| Crystal | Space group | Theory | Absorption of a small sphere in water (400 to 700 nm) [μm²/μm³] | Absorption of a small sphere in water (700 to 1350 nm) [μm²/μm³] |
|---|---|---|---|---|
| Zr<sub>3</sub>BS<sub>2</sub> | C2/m | r2SCAN | 18 | 6.8 |
| antiperovskite SnFe<sub>3</sub>N | - | r2SCAN | 14 | 4.4 |
| BiY<sub>4</sub>SbSe<sub>2</sub> | P2/m | r2SCAN+rVV10 | 13 | 15 |
| Y2NiIr | Amm2 | r2SCAN | 15 | 4.0 |
| GaZr<sub>2</sub>Sb | P2<sub>1</sub>/m | r2SCAN | 15 | 5.5 |
| Sc3Ga2Ge3 | I4cm | r2SCAN | 12 | 4.0 |
| Al<sub>3</sub>PtMg | Pnma | r2SCAN | 13 | 3.3 |
| Zn<sub>4</sub>Au<sub>3</sub>Pt<sub>2</sub> | C2/m | r2SCAN | 24 | 3.7 |
| IrRh<sub>4</sub>Ti | Cmmm | r2SCAN | 7.3 | 2.3 |
| Hf2NiSn | P21/m | r2SCAN | 17 | 7.1 |
| Cu<sub>2</sub>Rh<sub>5</sub>La<sub>2</sub>Sb | P4/mbm | r2SCAN | 14 | 5.3 |
| Al<sub>2</sub>Pt<sub>3</sub>Y | P6<sub>3</sub>/mmc | r2SCAN | 22 | 6.1 |
| Ga<sub>3</sub>CuNi<sub>4</sub>Y<sub>2</sub> | P-4m2 | r2SCAN | 21 | 5.3 |
| MgLa<sub>3</sub>Ba<sub>3</sub>Se<sub>8</sub> | R-3m | r2SCAN+rVV10 | 2.1 | 1.8 |
| tetragonal NdCuGa3 intermetallic | No. 107 | r2SCAN | 12 | 4.5 |
| Ru<sub>2</sub>TaP | Cmcm | r2SCAN | 9.0 | 3.1 |
| ordered W<sub>0.75</sub>Mo<sub>0.25</sub> | P4/mmm | r2SCAN | 10 | 5.2 |
| Ca2AgAl6 | C2/m | r2SCAN | 11 | 4.1 |
| TiMoRe | Cmcm | r2SCAN | 8.5 | 3.8 |
| ZrY<sub>2</sub>LaO | P4/mmm | r2SCAN | 20 | 5.0 |
| V6SnSi | Pm-3 | r2SCAN | 11 | 4.0 |
| Ga<sub>3</sub>ZnAg | Cmcm | r2SCAN | 6.4 | 2.3 |
| Mg2CuGa6 | C2/m | r2SCAN | 7.1 | 1.9 |
| Sc5Ni4Ir | P4/mmm | r2SCAN | 21 | 7.5 |
| W<sub>3</sub>Nb<sub>4</sub> | Cm | r2SCAN | 12 | 4.3 |
| Au<sub>4</sub>CaGe<sub>2</sub> | C2/m | r2SCAN | 16 | 3.8 |
| YScNi2Zn | Imm2 | r2SCAN | 16 | 5.7 |
| Sn<sub>4</sub>Pt<sub>2</sub>Ir | R-3m | r2SCAN | 14 | 6.2 |
| FeTiAs | P4/nmm | r2SCAN | 17 | 3.8 |
| Ga<sub>3</sub>ZnPd<sub>4</sub>Sr<sub>2</sub> | P-4m2 | r2SCAN | 33 | 4.1 |
| Rh<sub>6</sub>SrAs<sub>4</sub> | P-6m2 | r2SCAN | 13 | 4.8 |
| AgCu<sub>2</sub>YP<sub>2</sub> | P-3m1 | r2SCAN | 12 | 3.3 |